Calculated properties

With r2SCAN meta-GGA, we obtain for ZnCuRhLa (space group R3m) a bulk modulus K of 83 GPa.